Calculations on Y₃IrNi₂Al₃ in P6̄2m, #189 with OFR2 yield a unit cell volume of 164.2 Å³ and a number of atoms in the cell of 9.